DFT results

DFT (r2SCAN) gives NaOPaSe₂ (#63) an average electron effective mass of 6.20 mₑ.
TASK predicts that BaNa₄P₂ (#166) has an average electron effective mass of 0.29 mₑ.
DFT (r2SCAN) predicts that calcium tetrafluoroborate (#12) has an average electron effective mass of 0.78 mₑ.
r²SCAN+rVV10 gives BaBiHK₂ (#123) an average electron effective mass of 0.43 mₑ.
AM05 gives ordered Mg₀.₇₅Cd₀.₂₅O (#65) an average electron effective mass of 0.26 mₑ.
r²SCAN-L gives AsBi₃Te₆ (#160) an average electron effective mass of 0.17 mₑ.
DFT (r2SCAN) gives GeN₈Si₂Sn₃ (#8) (pressure: 10 GPa) an average electron effective mass of 0.30 mₑ.
r²SCAN+rVV10 predicts that TlPdBr3 (C2/c) has an average electron effective mass of 0.62 mₑ.